First-principles data

- InGaAs2 (space group P3m1): r²SCAN cell volume V 102.4 Å³, number of formula units Z 1
- Ru4IrPdGe2 (space group P-4m2): HSE06 cell volume V (Z = 1) 109.5 Å³
- PtPd2NiGe4 (space group Pm): SOGGA11 cell volume V (8 atoms) 128.3 Å³, volume per atom 16.04 Å³
- Hg2SeS (space group I-42d): r2SCAN+rVV10 cell volume V 436.2 Å³, number of formula units Z 4, volume per atom 27.26 Å³
- Ge3Te4 (space group P-3m1): r2SCAN+rVV10 cell volume V (Z = 1) 200.4 Å³, volume per atom 28.63 Å³
- Lu2HgF8 (space group C2/m): GGA-PBEsol cell volume V 269.7 Å³, number of formula units Z 2
- Au2In3Sn2 (space group I4mm): SevenNet-0 (machine-learned potential) cell volume V (Z = 2) 343.5 Å³
- half-Heusler ZrCoAs: SCAN0 cell volume V (Z = 4) 189.0 Å³, volume per atom 15.75 Å³
- SrMn3HfN5 (space group P4/nmm): r²SCAN cell volume V 981.6 Å³, number of formula units Z 8
- Ta2VCN2 (space group Pm): r²SCAN cell volume V 65.24 Å³, number of formula units Z 1, volume per atom 10.87 Å³
- Mg2MoSe3 (space group P-1): r2SCAN+rVV10 cell volume V 749.5 Å³, number of formula units Z 6
- ReSTe (space group P-6m2): PBE+D3(BJ) cell volume V (Z = 2) 120.2 Å³
- GdMoO4F (space group P2_1/c): PBE+U cell volume V (28 atoms) 417.5 Å³
- Na2ThS3 (space group P-3m1): r2SCAN+rVV10 cell volume V (Z = 1) 122.6 Å³
- CaMgC3 (space group Pmn2_1): GGA-PBEsol cell volume V (10 atoms) 143.6 Å³
- KSnSb (space group P6_3mc): GGA-PBEsol cell volume V (6 atoms) 215.3 Å³
- TaOTe (space group Pmn2_1): GGA-PBE cell volume V 110.3 Å³, number of atoms in the cell 6
- TiCuGe (space group Pnma): r²SCAN cell volume V 172.4 Å³, number of atoms in the cell 12, volume per atom 14.37 Å³
- Hf3Zr3Fe8In2 (space group Cm): r²SCAN cell volume V (32 atoms) 485.4 Å³
- Sn2Si3C4Ge (space group R3m): GGA-PBEsol cell volume V (hexagonal axes) 431.2 Å³, number of formula units Z 3
- Nb6GaGe (space group Pm-3): PET-MAD-S 1.6 (machine-learned potential) cell volume V (Z = 1) 138.2 Å³, volume per atom 17.28 Å³
- K2CdP2O6 (space group C2/m): r²SCAN cell volume V 315.3 Å³, number of formula units Z 2
- Ti2S3Se (space group Pm): vdW-DF-cx cell volume V 117.5 Å³, number of formula units Z 1
- Li2Ti2O5 (lithium dititanate) (space group P4/nmm): HSE06 cell volume V 201.2 Å³, number of formula units Z 2